Calculations on electrons in the conduction band of Sc3GaC in Pm-3m with r²SCAN+SOC (remark: The undoped crystal's own electrons and holes change the coefficient by 10 μV/K or more up to 10²⁰ per cm³ at 300 K, up to 10²⁰ at 600 K and up to 10²¹ at 900 K, and the second set's often at heavier doping and lower temperature too. Those values hang on the overlap, and on giving electrons and holes the same relaxation time. r2SCAN can close a real gap. HSE06 gives these bands no gap) yield a Seebeck coefficient at 900 K (doping 1e+18 per cm³) of -10 μV/K, a Seebeck coefficient at 900 K (doping 1e+19 per cm³) of -12 μV/K, a Seebeck coefficient at 900 K (doping 1e+20 per cm³) of -29 μV/K and a Seebeck coefficient at 900 K (doping 1e+21 per cm³) of -95 μV/K.
With HSE06+SOC, we obtain for mobile holes (h⁺) in BS2F3 in C2/c a Seebeck coefficient at 900 K (doping 1e+18 per cm³) of 787 μV/K, a Seebeck coefficient at 900 K (doping 1e+19 per cm³) of 589 μV/K, a Seebeck coefficient at 900 K (doping 1e+20 per cm³) of 391 μV/K and a Seebeck coefficient at 900 K (doping 1e+21 per cm³) of 194 μV/K.
Calculations on holes in Cs2SrV4O12 in P4/mmm with r²SCAN+SOC yield a Seebeck coefficient at 900 K (doping 1e+18 per cm³) of 792 μV/K, a Seebeck coefficient at 900 K (doping 1e+19 per cm³) of 594 μV/K, a Seebeck coefficient at 900 K (doping 1e+20 per cm³) of 396 μV/K and a Seebeck coefficient at 900 K (doping 1e+21 per cm³) of 206 μV/K.
Calculations on mobile holes (h⁺) in Sr6BiAl(BO3)6 in R-3 with HSE06+SOC yield a Seebeck coefficient at 900 K (doping 1e+18 per cm³) of 735 μV/K, a Seebeck coefficient at 900 K (doping 1e+19 per cm³) of 536 μV/K, a Seebeck coefficient at 900 K (doping 1e+20 per cm³) of 337 μV/K and a Seebeck coefficient at 900 K (doping 1e+21 per cm³) of 124 μV/K.
Calculations on electrons in HgSnSe in P3m1 with HSE06+SOC yield a Seebeck coefficient at 900 K (doping 1e+18 per cm³) of -34 μV/K, a Seebeck coefficient at 900 K (doping 1e+19 per cm³) of -36 μV/K, a Seebeck coefficient at 900 K (doping 1e+20 per cm³) of -47 μV/K and a Seebeck coefficient at 900 K (doping 1e+21 per cm³) of -82 μV/K.
With r²SCAN+SOC, we obtain for electrons in the conduction band of SnGe7Te8 in R3m (remark: The undoped crystal's own electrons and holes change the coefficient by 10 μV/K or more up to 10¹⁹ per cm³ at 600 K and up to 10¹⁹ at 900 K, and the second set's often at heavier doping and lower temperature too. Those values, of which some even have their sign reversed, hang on the gap, and on giving electrons and holes the same relaxation time. r2SCAN usually makes a gap too narrow. HSE06 gives these bands a gap of 0.53 eV) a Seebeck coefficient at 900 K (doping 1e+18 per cm³) of 41 μV/K, a Seebeck coefficient at 900 K (doping 1e+19 per cm³) of -163 μV/K, a Seebeck coefficient at 900 K (doping 1e+20 per cm³) of -275 μV/K and a Seebeck coefficient at 900 K (doping 1e+21 per cm³) of -159 μV/K.
With r²SCAN+SOC, we obtain for electrons in the conduction band of MgAl2Te3Se in P1 a Seebeck coefficient at 900 K (doping 1e+18 per cm³) of -639 μV/K, a Seebeck coefficient at 900 K (doping 1e+19 per cm³) of -443 μV/K, a Seebeck coefficient at 900 K (doping 1e+20 per cm³) of -262 μV/K and a Seebeck coefficient at 900 K (doping 1e+21 per cm³) of -122 μV/K.
Calculations on electrons in the conduction band of Bi2Sn3Te2S4 in R-3m with r²SCAN+SOC (remark: The undoped crystal's own electrons and holes change the coefficient by 10 μV/K or more up to 10¹⁹ per cm³ at 300 K, up to 10¹⁹ at 600 K and up to 10²⁰ at 900 K, and the second set's often at heavier doping and lower temperature too. Those values, of which some even have their sign reversed, hang on the gap, and on giving electrons and holes the same relaxation time. r2SCAN usually makes a gap too narrow. HSE06 gives these bands a gap of 0.12 eV) yield a Seebeck coefficient at 900 K (doping 1e+18 per cm³) of 29 μV/K, a Seebeck coefficient at 900 K (doping 1e+20 per cm³) of -102 μV/K and a Seebeck coefficient at 900 K (doping 1e+21 per cm³) of -83 μV/K.
With HSE06+SOC, we obtain for mobile holes (h⁺) in Bi6HfO8(PO4)2 in C2 a Seebeck coefficient at 900 K (doping 1e+18 per cm³) of 799 μV/K, a Seebeck coefficient at 900 K (doping 1e+19 per cm³) of 601 μV/K, a Seebeck coefficient at 900 K (doping 1e+20 per cm³) of 403 μV/K and a Seebeck coefficient at 900 K (doping 1e+21 per cm³) of 207 μV/K.
With r²SCAN+SOC, we obtain for holes in YZnAsO in P4/nmm a Seebeck coefficient at 900 K (doping 1e+18 per cm³) of 716 μV/K, a Seebeck coefficient at 900 K (doping 1e+19 per cm³) of 518 μV/K, a Seebeck coefficient at 900 K (doping 1e+20 per cm³) of 321 μV/K and a Seebeck coefficient at 900 K (doping 1e+21 per cm³) of 134 μV/K.
Calculations on mobile holes (h⁺) in perovskite calcium hafnate with HSE06+SOC yield a Seebeck coefficient at 900 K (doping 1e+18 per cm³) of 816 μV/K, a Seebeck coefficient at 900 K (doping 1e+19 per cm³) of 618 μV/K, a Seebeck coefficient at 900 K (doping 1e+20 per cm³) of 421 μV/K and a Seebeck coefficient at 900 K (doping 1e+21 per cm³) of 234 μV/K.
Calculations on mobile holes (h⁺) in ZnGaAlTe4 in I-4 with HSE06+SOC yield a Seebeck coefficient at 900 K (doping 1e+18 per cm³) of 636 μV/K, a Seebeck coefficient at 900 K (doping 1e+19 per cm³) of 438 μV/K, a Seebeck coefficient at 900 K (doping 1e+20 per cm³) of 248 μV/K and a Seebeck coefficient at 900 K (doping 1e+21 per cm³) of 98 μV/K.